According to DFT-r2SCAN, CaLa2Cu2Al7 in R-3m has an interband ε2 (0.5 eV) of 42, an interband ε2 (0.75 eV) of 40, an interband ε2 (1 eV) of 40, an interband ε2 (1.25 eV) of 35, an interband ε2 (1.5 eV) of 37 and an interband ε2 (2 eV) of 29.

According to r²SCAN+U+rVV10 shifted to the HSE06 gap, Cr₃Cl₅F in Cmmm has an onset of direct absorption at 1 per μm of 3.36 eV, a theoretical onset above band gap of 0.01 eV, an onset of direct absorption at 10 per μm of 3.41 eV, a direct absorption at 589 nm of 0.00 per μm and an efficiency of an ideal solar cell 0.5 μm thick by direct absorption of 1.9 %.